Computed values

crystal, space group, system, functional, remark, result
Ba2CrNbS6, C2/m, "Ba migration by the interstitial mechanism, charge: 2, path: the easiest", HSE06 on a learned potential's paths, -, migration barrier 1.11 eV
monoclinic FeMn5O12, C2/m, -, r2SCAN+U+rVV10, -, Curie temperature 77 K; mean field temperature 135 K; Curie Weiss temperature 122 K; magnon bandwidth 41 meV; spin wave stiffness 25 meV Å²; exchange stiffness 0.90 pJ/m
Cs2MgZnF6, R-3m, -, r2SCAN, -, field gradient Vzz (Mg) -0.016 ×10²¹ V/m²; field gradient's asymmetry (Mg) 0.00; quadrupole coupling size (Mg) 0.075 MHz; highest NQR line (Mg) 0.022 MHz
Ca(PF6)2, P-4m2, (001) surface, r2SCAN+rVV10, -, surface ionization energy 10.8 eV
Fe2Ni, Cmmm, -, MACE-MPA-0 (machine-learned potential), -, volume 12 Å³ per atom
orthorhombic Cl5CsSrTl2, Immm, -, r2SCAN+rVV10, -, electron density of states mass 4.6 m_e; effective density of conduction states at 300 K 2.5e+20 per cm³; distance to the next conduction band 0.04 eV; hole mass 1.2 m_e; hole density of states mass 1.8 m_e; effective density of valence states at 300 K 6.3e+19 per cm³
orthorhombic KSe (dipotassium diselenide), Immm, -, WC, -, volume 36 Å³ per atom
trigonal AlC3Mo2Ti2, P3m1, -, vdW-DF2, doubtful: it includes the strain energy of another functional's geometry, energy of formation -0.5 eV per atom
tetragonal Cs2H4Sr, I4/mmm, -, vdW-DF2, without LO-TO splitting, top optical phonon 1052 cm⁻¹
grumiplucite (Bi2HgS4), C2/m, -, r2SCAN+rVV10, -, mean phonon frequency (Bi) 75 cm-1; mean phonon frequency (Hg) 70 cm-1; mean phonon frequency (S) 218 cm-1
Tl3Mg2F7, I4/mmm, -, HSE06, -, calculated band gap 4.6 eV
HgIn4As4Se, R3m, electrons, r2SCAN with spin–orbit coupling, "The undoped crystal's own electrons and holes change the coefficient by 10 μV/K or more up to 10¹⁸ per cm³ at 600 K and up to 10¹⁹ at 900 K, and the second set's often at heavier doping and lower temperature too. Those values hang on the gap, and on giving electrons and holes the same relaxation time. r2SCAN can close a real gap", highest power factor over relaxation time (600 K) 1.6 ×10¹⁰ W/(m K² s); highest power factor over relaxation time (900 K) 3.3 ×10¹⁰ W/(m K² s)
rhombohedral La2MgNi9, R3m, -, r2SCAN, -, shear modulus 50 GPa; Young's modulus 132 GPa
tetragonal AlBeGaSe4, I-4, -, r2SCAN, -, rms displacement along one axis at 0 K (Be) 0.070 Å; rms displacement along one axis at 0 K (Ga) 0.043 Å; rms displacement along one axis at 0 K (Al) 0.051 Å; rms displacement along one axis at 0 K (Se) 0.042 Å
BaGa2O4, Cmc21, -, r2SCAN, -, elastic constant (C11) 112 GPa; elastic constant (C12) 50.9 GPa; elastic constant (C13) 36.9 GPa; elastic constant (C22) 161 GPa; elastic constant (C23) 77.1 GPa; elastic constant (C33) 140 GPa
rhombohedral AlGa5InSb7, R3m, -, PBEsol, -, elastic constant C44 25.05 GPa; Poisson's ratio (Hill average) 0.266; Vickers hardness (empirical estimate) 4.166 GPa; longitudinal speed of sound in a polycrystal 4.003 km/s; transverse speed of sound in a polycrystal 2.260 km/s; elastic Debye temperature 242.3 K
monoclinic MgWO4 (magnesium tungstate), P2/c, "(11-1) facet, top layer O, then O and MgWO2, from the bulk band edges", HSE06, -, surface ionization energy 8.9 eV
monoclinic Cs2CaAg2(SCN)6·2H2O, P21/c, -, r2SCAN+rVV10, -, "electrons per atom (filled shells, S 3p) 4.3; band centre from the valence band top (filled shells, S 3p) -2.78 eV"
monoclinic ordered Na1.25Li0.75S, Pm, -, r2SCAN+D3(BJ)-ATM, doubtful: the cell and its end members may not have kept one structure, energy of mixing from Li2S and Na2S in the Pnma structure 3.575 meV/atom
orthorhombic AlAuSe2, Ibam, -, r2SCAN+rVV10, -, nearest neighbours (Al–Se) 2.42 Å; nearest neighbours (Au–Se) 2.45 Å
Ta(110)–rock salt-type KCl(110) interface, -, -, r2SCAN+rVV10 with HSE06 band edges, -, electron barrier 1.42 eV
Ba2ZnNpO6, Fm-3m, -, r2SCAN+U, -, mean Bader charge (Ba) 1.60 e; mean Bader charge (Zn) 1.39 e; mean Bader charge (Np) 2.72 e; mean Bader charge (O) -1.22 e
monoclinic ClF6O2Sb, P2/c, -, r2SCAN+rVV10, -, energy above hull 0.0 meV/atom; cohesive energy 3.17 eV/atom; density 3.62 g/cm³; formation energy with spin-orbit coupling -1.654 eV/atom
hexagonal AlO2Rh, P63/mmc, -, r2SCAN, -, field gradient Vzz (O) 5.25 ×10²¹ V/m²; field gradient's asymmetry (O) 0.00; quadrupole coupling size (O) 3.25 MHz; highest NQR line (O) 0.974 MHz